[r2SCAN] Y2Sc5Ni2 [Cmce, No. 64]: volume = 22.9 Å³ per atom
[r2SCAN+rVV10 with HSE06 band edges] LiCl (100)/Ca2V2O7 (101) heterointerface: valence offset (film less substrate) = -0.488 eV, conduction offset (film less substrate) = 2.90 eV